Calculated properties

Task: estimate the PBEsol result for the point defect Mn$_\text{Ge}$ in chalcopyrite MgGeP$_{2}$ (site fraction 1/8).
Answer: substitution energy 1.08 eV

Q: What does SevenNet-l3i5 (machine-learned potential) give for Pt substituting for Ta in A15 Ta3Au (space group Pm-3n) (1 in 24)?
A: The substitution energy is -0.51 eV.

Task: estimate the MS0 result for the point defect Pb$_\text{Mg}$ in MgTi$_{3}$C (space group Pm$\bar{3}$m) (site fraction 1/7) (remark: doubtful: it includes the strain energy of another functional's geometry).
Answer: substitution energy -1.22 eV

Task: estimate the PBEsol result for Pb substituting for In (site 2 of 3) in MgZr2In5 (space group Pbam) (1 in 20).
Answer: substitution energy 0.75 eV